formula; case; theory; remark; (+1/0) charge transition level above the VBM [eV]; donor ionization energy (+1/0) [eV]; acceptor ionization energy (0/−1) [eV]; (0/−1) charge transition level below the CBM [eV]; (−1/−2) charge transition level above the VBM [eV]; (−1/−2) charge transition level below the CBM [eV]
sinoite (Si₂ON₂); substitutional Mn on the Si site (Mn_{Si}); HSE06 hybrid DFT; further charges may be stable; 0.97; 5.62; 2.10; 4.49; 3.78; 2.80